Compound, Symmetry, Case, Functional, Remark, Result
BiCo5Sc12, "Immm, orthorhombic", -, DFT-r2SCAN, -, DOS at the Fermi level 0.61 per eV per atom
Ba2PdF6, Cmce, -, DFT-r2SCAN, -, E_above_hull 0.0 meV per atom; cohesive energy 4.77 eV atom⁻¹; density 5.01 g/cm³
CaSc2Ga9, P4/mmm, -, DFT-r2SCAN, -, imaginary dielectric function ε2 (interband only) at 3 eV 11; imaginary dielectric function ε2 (interband only) at 5 eV 6.6
Cs2GeCl5Br, I4mm, +0.8% uniaxial strain along [110], vdW-DF2, -, V/N 32.6 Å³/atom
Al2PN, "Amm2, orthorhombic", -, DFT (LDA), doubtful: it relaxed to a cell whose proportions differ from the given one's by over 8%, V/N 14.2 Å³/atom
Ba3Si2B6O16, P-1, electrons, r2SCAN with spin–orbit coupling, -, maximum S²σ/τ at 300 K 3.1 ×10¹⁰ W/(m K² s); maximum S²σ/τ at 600 K 7.2 ×10¹⁰ W/(m K² s); maximum S²σ/τ at 900 K 11 ×10¹⁰ W/(m K² s)
Cu3ZnAl2, Imma, -, DFT-PBEsol, -, V/N 12.7 Å³/atom
IrMn4Ta, "F-43m, cubic", -, DFT-r2SCAN, -, formation energy per atom -0.11 eV atom⁻¹
amorphous Hf93Pb7 oxide, -, -, r2SCAN+rVV10, a learned potential made the glass, "vibrational specific heat (harmonic, T = 100 K) 0.116 J/g·K; vibrational specific heat (harmonic, T = 150 K) 0.169 J/g·K; vibrational specific heat (harmonic, T = 200 K) 0.211 J/g·K; vibrational specific heat (harmonic, T = 250 K) 0.242 J/g·K; vibrational specific heat (harmonic, T = 300 K) 0.265 J/g·K; vibrational specific heat (harmonic, T = 400 K) 0.294 J/g·K"
InAgF5, "Immm, orthorhombic", -, DFT-r2SCAN, -, electron band mass 2.90 mₑ
Sc6S2OSe6, "Imm2, orthorhombic", -, DFT-PBEsol, -, formation energy per atom -1.59 eV atom⁻¹
WSc2O6, "P321, trigonal", 600 K, DFT-r2SCAN, -, median heat-carrier MFP 26 nm; median speed of heat-carrying phonons 3.0 km/s; thermal-conductivity-weighted median phonon lifetime 6.6 ps
Rb2Li2ThO4, C2/m, -, DFT-r2SCAN, -, V/N 16.1 Å³/atom
BaSiTeO6, "P312, trigonal", -, DFT-r2SCAN, -, single-crystal elastic constant C11 262 GPa; single-crystal elastic constant C12 104 GPa; single-crystal elastic constant C13 55.5 GPa; single-crystal elastic constant C33 152 GPa; single-crystal elastic constant C44 40.7 GPa; single-crystal elastic constant C15 -20.3 GPa
NbCaO3, "Imma, orthorhombic", -, DFT-r2SCAN, -, shear modulus 76.6 GPa; Young's modulus of elasticity 202 GPa; ν 0.32; density 4.87 g/cm³; bulk modulus of elasticity 182 GPa; universal elastic anisotropy (AU) 0.69
C10H15Cl, "P-1, triclinic", -, r2SCAN+rVV10, -, E_above_hull 52 meV per atom; cohesive energy 4.53 eV atom⁻¹; density 1.38 g/cm³
Cu2Lu2O5 (001), "Pna2_1, orthorhombic", "half a plane of O termination above Cu, from the bulk band edges", DFT-HSE06, -, VBM depth below vacuum 6.98 eV
GaNb4C3, "P6_3/mmc, hexagonal", -, DFT-r2SCAN, -, superconducting gap Δ 0.086 meV; London penetration length 67 nm; coherence length in the superconducting state 800 nm; Sommerfeld constant γ including the electron-phonon factor (1 + λ) 7.5 mJ/(K² mol of formula units); DOS at EF summed over both spin channels 0.28 per eV per atom; ħω_p 3.5 eV
wurtzite-stannite CdCu2GeS4, "Pmn2_1, orthorhombic", point defect Sb(Ge), r2SCAN with HSE06 band edges, -, "zero-phonon line energy E_ZPL for capture of a hole by the defect with charge 0 0.90 eV; dFC (hole capture, initial charge state 0) 0.28 eV; average vibrational quantum for hole capture by a center of charge 0 30 meV; Huang–Rhys factor (lower bound) for hole capture in the 0 charge state 9.2; ΔEb (classical, nonradiative hole capture, q = 0) 0.35 eV; emission maximum assuming radiative hole capture by a center of charge 0 0.62 eV"
RuAsSe, "Pc, monoclinic", -, r2SCAN+rVV10, -, formation energy per atom -0.53 eV atom⁻¹
Cr3Ga on a diamond (110) substrate, -, -, DFT-r2SCAN, -, areal energy density of the interface 3.97 J m⁻²
Pb3Po2I2, "C2/m, monoclinic", -, r2SCAN+rVV10, -, Pb 6s orbital occupancy per atom 2.0; occupied Pb 6s band center relative to the valence band maximum -7.87 eV; Pb 6p orbital occupancy per atom 1.8; Po 6p orbital occupancy per atom 4.3; occupied Po 6p band center relative to the valence band maximum -1.82 eV; I 5p orbital occupancy per atom 5.3
CSe2, "Cmce, orthorhombic", -, optB86b-vdW, -, density 3.36 g/cm³; decomposition energy ΔEd (compound minus competing phases) 743 meV per atom
Ag2TeS3, "Cc, monoclinic", "point defect S(i), under the most favorable growth conditions for the defect", r2SCAN with HSE06 band edges, -, energy of defect formation with the Fermi level at the gap centre 1.15 eV